Calculated properties

crystal, space group, method, cell volume (hexagonal axes) [Å³], number of atoms in the cell
VHf₂TaC₄, R-3m, PET-OMAD-S (machine-learned potential), 263.1, 24